Ca2InGa6 (space group P-3m1)
functional: r²SCAN
interband ε2 at 0.5 eV: 132
interband ε2 at 0.75 eV: 86
interband ε2 at 1 eV: 53
interband ε2 at 1.25 eV: 34
interband ε2 at 1.5 eV: 33
interband ε2 at 2 eV: 26

Ti4Ni3Rh (space group R-3m)
functional: r²SCAN
interband ε2 at 3 eV: 24
interband ε2 at 5 eV: 11

Ba2Pd4GaGe3 (space group P-4m2)
functional: r²SCAN
interband ε2 at 3 eV: 5.4
interband ε2 at 5 eV: 6.7

Zn2GaAl3 (space group P63/mmc)
functional: r²SCAN
interband ε2 at 3 eV: 8.2
interband ε2 at 5 eV: 1.3

Pd6AgZn5 (space group Immm)
functional: r²SCAN
interband ε2 at 3 eV: 9.5
interband ε2 at 5 eV: 5.5

skutterudite-type NiSb3
functional: r²SCAN
interband ε2 at 0.5 eV: 47
interband ε2 at 0.75 eV: 23
interband ε2 at 1 eV: 13
interband ε2 at 1.25 eV: 34
interband ε2 at 1.5 eV: 39
interband ε2 at 2 eV: 25

VFeRh4Zn2 (space group P4/mmm)
functional: r²SCAN
interband ε2 at 3 eV: 24
interband ε2 at 5 eV: 7.0

LaHfZn17 (space group R3m)
functional: r²SCAN
interband ε2 at 0.5 eV: 65
interband ε2 at 0.75 eV: 63
interband ε2 at 1 eV: 46
interband ε2 at 1.25 eV: 34
interband ε2 at 1.5 eV: 36
interband ε2 at 2 eV: 32

IrPd3In4 (space group P4/mmm)
functional: r²SCAN
interband ε2 at 3 eV: 9.8
interband ε2 at 5 eV: 8.0

LiMgGe (space group Pmmn)
functional: r²SCAN
interband ε2 at 0.5 eV: 4.0
interband ε2 at 0.75 eV: 3.5
interband ε2 at 1 eV: 2.0
interband ε2 at 1.25 eV: 1.6
interband ε2 at 1.5 eV: 1.5
interband ε2 at 2 eV: 3.3

Mg5Au3 (space group I4/mcm)
functional: r²SCAN
interband ε2 at 3 eV: 5.0
interband ε2 at 5 eV: 2.6

Ti2IrB2 (space group P4/mbm)
functional: r²SCAN
interband ε2 at 0.5 eV: 25
interband ε2 at 0.75 eV: 26
interband ε2 at 1 eV: 29
interband ε2 at 1.25 eV: 31
interband ε2 at 1.5 eV: 25
interband ε2 at 2 eV: 21